{"formula": "Ca3Sn2Cu2As4", "sg": "#164", "xc": "HSE06", "volume of the unit cell [Å³]": 262.5, "number of formula units Z": 1, "volume per atom [Å³]": 23.87}
{"formula": "TaNbCrC3", "sg": "#44", "xc": "PET-OMat-S (machine-learned potential)", "volume of the unit cell (12 atoms) [Å³]": 128.0, "volume per atom [Å³]": 10.67}
{"formula": "MoCoNi2Si5", "sg": "#44", "xc": "PET-OMat-S (machine-learned potential)", "volume of the unit cell [Å³]": 245.4, "number of formula units Z": 2}
{"formula": "SrRhNi", "sg": "#74", "xc": "r²SCAN+rVV10", "cell volume V (12 atoms) [Å³]": 209.5, "volume per atom [Å³]": 17.46}